Simulation summary

Zr4Mo intermetallic in I4/m by DFT-PBEsol → bulk modulus 105 GPa